{"compound": "Ca2LaAg9", "space_group": "R-3m", "method": "r2SCAN", "field gradient Vzz (Ca) [×10²¹ V/m²]": -0.04, "field gradient Vzz (La) [×10²¹ V/m²]": 10.2, "field gradient's asymmetry (La)": 0.00, "quadrupole coupling size (La) [MHz]": 50.9, "highest NQR line (La) [MHz]": 10.9}